Task: estimate the r2SCAN meta-GGA result for UPSe (P4/nmm).
Answer: volume of the unit cell (6 atoms) 130.6 Å³

Q: What does SevenNet-0 (machine-learned potential) give for Nb5Mn2 (I4/mmm)?
A: The volume of the unit cell (Z = 2) is 228.1 Å³.